Computed values

DFT-r2SCAN gives NaEuCoH6 (F-43m, no. 216) a permittivity at 633 nm (ε1) of 3.3 and a permittivity at 633 nm (ε2) of 0.84.
DFT-r2SCAN gives Fe2IrAl (F-43m) a permittivity at 633 nm (ε1) of -2.4 and a permittivity at 633 nm (ε2) of 31.
DFT-r2SCAN predicts that Mg5In4 (I4/mmm) has a permittivity at 633 nm (ε1) of -37 and a permittivity at 633 nm (ε2) of 21.
DFT-r2SCAN gives WMn2B4 (Immm) a permittivity at 633 nm (ε1) of 1.8 and a permittivity at 633 nm (ε2) of 22.